DFT results

Within r2SCAN+rVV10, Na2CaTeBr2 (I4/mmm) is found to have a magnetic moment per atom of 0.00 μ_B/atom.
Within r2SCAN meta-GGA, tetragonal Ti2ReCu2H2 (I4mm) is found to have a calculated density of 9.05 g cm⁻³, a cohesive energy of 4.36 eV/atom and a DOS at EF of 0.275 per eV per atom.
Within r2SCAN meta-GGA, Rb2AuBi (Cmcm) is found to have a magnetic moment per atom of 0.00 μ_B/atom.
Measurements on HgTe (zincblende, F-43m) find a band gap of 0.0 eV (298 K, zero-gap, direct). cinnabar HgTe was studied in HSE06@PBE, where its calculated min. direct gap equals 1.323 eV.
As measured, OsSi (Pm-3m) has a density of 13.98 g/cm³ (CsCl type). OsSi (Pm-3m) was studied in r2SCAN+rVV10, where its calculated density equals 14.41 g cm⁻³, its energy relative to the most stable decomposition products equals 17 meV/atom, its cohesive energy equals 7.06 eV/atom and its DOS at EF equals 0.13 per eV per atom.
monoclinic Fe5O8 (C2/m) was studied in r2SCAN meta-GGA, where its calculated density equals 4.84 g cm⁻³, its energy relative to the most stable decomposition products equals 72 meV/atom and its cohesive energy equals 5.10 eV/atom.
Within r2SCAN meta-GGA, triclinic ScP3O8F2 (P1) is found to have a magnetic moment per atom of 0.00 μ_B/atom.
Within PBE+D3(BJ), trigonal ScGaS3 (P3m1) is found to have a lowest zone-center optical phonon frequency (negative if imaginary) of 56.15 cm⁻¹, a mean high-frequency relative permittivity of 6.989 and a long-wavelength index of refraction (isotropic average) of 2.644.
La3Pt4 (I-43d) (no spin) was studied in r2SCAN meta-GGA, where its ΔEf equals -1.17 eV/atom.
monoclinic KI3Cl2 (C2) was studied in r2SCAN+rVV10, where its calculated density equals 3.72 g cm⁻³ and its cohesive energy equals 2.17 eV/atom.
Within r2SCAN meta-GGA, rhombohedral CsLuTa2O7 (R3) is found to have a ΔEf of -3.08 eV/atom.
Cu on the Zn site (6-fold site) in rhombohedral Zn2SnSiO6 (R3) (1 in 8) was studied in SevenNet-0 (machine-learned potential), where its substitutional energy equals 2.29 eV.
Within r2SCAN meta-GGA, LaRhAsO (P4/nmm) is found to have a V/N of 18.3 Å3/atom.
As measured, CsAu (Pm-3m) has a Debye temperature of 72 K (CsCl type, from Moessbauer data, at 1 bar, Au-197 Moessbauer). Within DFT (PBEsol), cubic CsAu (Pm-3m) is found to have an elastic tensor component C44 of 11.00 GPa, a Poisson's ratio (Hill) of 0.271, a longitudinal sound velocity vl (polycrystalline) of 1.849 km s⁻¹, a shear sound speed (polycrystalline) of 1.036 km s⁻¹ and a ΘD (elastic) of 104.3 K.
Within DFT (PBE), cubic HfTaMo2 (Fm-3m) is found to have a V/N of 17.5 Å3/atom.
Within r2SCAN, of the electrons alone, at long wavelengths, trigonal CaCd2Sb2 (P-3m1) is found to have a birefringence of 0.151 and a refractive index of 3.652.
Within r2SCANh, monoclinic ordered Hg0.5Cd0.5O (C2/m) is found to have a calculated VBM–CBM gap of 1.77 eV.
monoclinic CdZnSi2O6 (C2/c) was studied in r2SCAN meta-GGA, where its ΔEf equals -2.41 eV/atom.
Within DFT (PBE), the hexagonal NiSe (10-10) surface (P63/mmc) (9.4 Å film) is found to have a calculated VBM–CBM gap of 0.00 eV.
In experiments on unstrained SiC (4H, P63mc), the hole mass is 1 m_e (300 K). Within r2SCAN meta-GGA, 15R-SiC (+1% biaxial strain in the (0001) plane) is found to have a mh* (harmonic average over directions) of 0.588 m_0, a strain energy per atom of 3.932 meV/atom and a half-trace of the in-plane stress tensor (compression negative) of 5.981 GPa.
tetragonal YNi2Si2 (I4/mmm) was studied in DFT (PBEsol), where its bulk modulus B0 equals 148 GPa.
A freestanding sheet of 4H-GaSe (3 layers) was studied in PBE+D3(BJ), where its energy of cleavage equals 0.30 J m-2.
Within CHGNet 0.3.0 (machine-learned potential), Mn2SeSO8 (Amm2) (+2% biaxial strain in the (001) plane) is found to have a strain energy per atom of 2.647 meV/atom and a half-trace of the in-plane stress tensor (compression negative) of 1.523 GPa.
Within r2SCAN meta-GGA, K4Sr2Sb2O (I4/mmm) is found to have a calculated minimum direct band gap of 1.53 eV and a calculated SOC-corrected band gap of 1.27 eV.